Computed values

We ran DFT-HSE06 on MgIn2Te4 (I-4) and found that its cell volume (14 atoms) is 506.1 Å³.
We ran DFT-r2SCAN on zinc selenide and found that its volume of the conventional unit cell is 180.8 Å³ and its number of atoms in the cell is 8.